Simulation summary

Nb3Te(100) (Pm-3n) grown on TiAlN2(001) (P4/mmm) [rock salt (100)], coincidence cell 2 was studied in r²SCAN+rVV10, where its interfacial work of separation equals 2.46 J/m², its shortest film–substrate distance equals 2.15 Å and its Φ(Nb3Te) − Φ(TiAlN2) equals 2.12 eV. Within HSE06, the copper indium iron sulfide Cu3InFe2S6 (C2, #5) (remark: not the ground state; doubtful) is found to have a calculated band gap of 0.39 eV. Within PBEsol, intermetallic VPt7 (Fm-3m, #225) is found to have an E_form of -0.21 eV per atom. Within r²SCAN+SOC, CuMgSSe (R3m, #160) is found to have an electronic DOS in a window of about ±0.2 eV centered on the Fermi energy of 0.613 states/eV per atom. Within HSE06, CdSe3Te3Zn5 (P3m1, #156) is found to have a calculated direct band gap of 1.004 eV. BaUCuAs3 (Cmcm) was studied in r²SCAN+rVV10, where its average Ba Bader charge equals 1.36 e, its average U Bader charge equals 1.68 e, its average Cu Bader charge equals 0.10 e and its average As Bader charge equals -1.05 e. CsGaSe2 (C2/c) was studied in PBEsol, where its calculated band gap equals 2.46 eV. Within r2SCAN, GeS3Sc4 (I4/mmm, #139) is found to have an E_form of -1.86 eV per atom. The neutral Pd vacancy (site 2 of 2) in intermetallic YPd4Zn8 (C2/m, #12) (26-atom cell) was studied in r²SCAN+rVV10, where its electronic DOS in a window of about ±0.4 eV centered on the Fermi energy equals 0.444 states/eV per atom. AgAsGa2S2 (Pnnm, #58) was studied in r2SCAN, where its bulk modulus equals 67 GPa. C6H14N2O9 (C2/c) was studied in r²SCAN+rVV10, where its calculated min. direct gap equals 3.93 eV. intermetallic BaMgAg2 (R-3m, #166) was studied in HSE06 (remark: without LO-TO splitting), where its highest optical phonon frequency at Γ equals 222 cm^-1.